Simulation summary

crystal, symmetry, system, method, result, observed
K4IBrCl2F4, Amm2, -, GAM, "orientationally averaged electronic relative permittivity ε_r,∞ 2.602; static refractive index n(0) averaged over directions 1.613", -
CdGa2Se2Te2, No. 5, -, r2SCAN, "orientationally averaged electronic relative permittivity ε_r,∞ 7.587; static refractive index n(0) averaged over directions 2.754", -
Sr5Te3SSe, Cm, -, PBEsol, "orientationally averaged electronic relative permittivity ε_r,∞ 5.873; static refractive index n(0) averaged over directions 2.423", -
cubic BAs, No. 216, at 12 GPa, AM05, "orientationally averaged electronic relative permittivity ε_r,∞ 9.559; static refractive index n(0) averaged over directions 3.092; refractive index difference n_e − n_o 0.000", "BAs (zincblende, F-43m) at ambient pressure: refractive index 3.04 (at 908 nm)"